Simulation summary

| compound | space group | system | method | result | experiment |
|---|---|---|---|---|---|
| HfNbO4 | P-421m | - | r²SCAN | near-Fermi-level density of states (DOS, window half-width ≈ 0.4 eV) 0.559 states/eV per atom | - |
| L12 Pt$_{3}$Cr | Pm-3m, cubic | - | LDA | near-Fermi-level density of states (DOS, window half-width ≈ 0.4 eV) 1.133 states/eV per atom; spin polarization near E$_{F}$ 59.94 %; largest on-site spin moment 2.518 μB | ordered moment 2.22 μB (for Cr, 300 K, ordered alloy) |
| W$_{12}$AlNb$_{2}$ | I4/m, tetragonal | sheared by +4.5% between the [110] and [001] axes | r2SCAN+SOC | near-Fermi-level density of states (DOS, window half-width ≈ 0.4 eV) 0.504 states/eV per atom | - |
| Co$_{7}$Zr$_{4}$Ge$_{6}$ | Im-3m, cubic | antimony substituting for germanium, 1 in every 12 substituted | AM05 | near-Fermi-level density of states (DOS, window half-width ≈ 0.4 eV) 0.602 states/eV per atom | - |
| RuNb$_{15}$ | Pm-3m, cubic | neutral vacancy on the niobium sublattice (site 1 of 4), supercell size: 32 atoms | HSE | near-Fermi-level density of states (DOS, window half-width ≈ 0.4 eV) 1.004 states/eV per atom | - |
| SnZn$_{2}$Zr$_{5}$ | Fmmm, orthorhombic | - | HSEsol | near-Fermi-level density of states (DOS, window half-width ≈ 0.4 eV) 1.070 states/eV per atom | - |
| ZnCu$_{2}$Zr | Fm-3m, cubic | neutral vacancy on the zirconium sublattice, supercell size: 32 atoms | LAK | near-Fermi-level density of states (DOS, window half-width ≈ 0.4 eV) 0.462 states/eV per atom | - |
| Ta2WNbTe8 | #25 | using the NbWRe2Te8 cell parameters | MS0 | near-Fermi-level density of states (DOS, window half-width ≈ 0.4 eV) 0.639 states/eV per atom | - |
| Zr$_{5}$Te$_{6}$ | P-3m1, trigonal | sodium substituting for zirconium (site 1 of 4), 1 in every 15 substituted | MS1 | near-Fermi-level density of states (DOS, window half-width ≈ 0.4 eV) 0.638 states/eV per atom | - |
| ReTa$_{3}$S$_{6}$Se$_{2}$ | Imm2, orthorhombic | +1.5% (010) biaxial strain | HISS | near-Fermi-level density of states (DOS, window half-width ≈ 0.4 eV) 0.279 states/eV per atom | - |
| PdCu5 | Cmmm | - | optB88-vdW | near-Fermi-level density of states (DOS, window half-width ≈ 0.4 eV) 0.297 states/eV per atom | - |
| Mg6La2Si3 | P31m | neutral La vacancy, 66-atom cell | HSE | near-Fermi-level density of states (DOS, window half-width ≈ 0.4 eV) 0.227 states/eV per atom | - |